Computed values

[HSE] Y4In2O9 (P21/c): computed E_gap = 3.75 eV
[r²SCAN shifted to the HSE06 gap] RbGaBP2O8(OH) (P21/c): b-axis refractive index at 589 nm = 1.58, refractive index at 589 nm in a direction 47° from the a axis = 1.59, index of refraction at 589 nm for light polarized 34° from the c-axis = 1.59
[r²SCAN] CsTa2(P3O10)(PO4)2 (P-1): average Bader charge of Cs = 0.94 e, average Bader charge of Ta = 3.18 e, average Bader charge of P = 3.89 e, average Bader charge of O = -1.49 e
[r²SCAN] MgCo2Al (P4/mmm): shear modulus = 82.5 GPa, Young's modulus of elasticity = 190 GPa, Poisson's ratio ν = 0.15, ρ = 5.41 g/cm3, bulk modulus of elasticity = 90.7 GPa, universal elastic anisotropy index = 0.51
[r²SCAN+U] TlFeIrO6 (P312): E_hull = 64 meV/atom, ρ = 8.40 g/cm3, formation energy with SOC = -1.029 eV/atom
[r²SCAN+rVV10 shifted to the HSE06 gap] CaYAuTe2Se (Cmcm): computed absorption onset energy minus bandgap = 0.43 eV, direct absorption onset at α = 10 μm⁻¹ = 2.32 eV, direct contribution to the absorption coefficient at 589 nm = 7.3 per μm, ideal PCE at 0.5 μm absorber thickness (direct transitions only) = 22.2 %
[r²SCAN] Tb2AuAl6Si4 (R-3m): D(E_F) with spin-orbit interaction = 0.22 per eV per atom
[r²SCAN+rVV10] C5H9N2O8Yb (C2221): elastic stiffness constant C11 = 75.0 GPa, elastic stiffness constant C12 = 36.1 GPa, elastic stiffness constant C13 = 31.5 GPa, elastic stiffness constant C22 = 92.3 GPa, elastic stiffness constant C23 = 48.6 GPa, elastic stiffness constant C33 = 49.9 GPa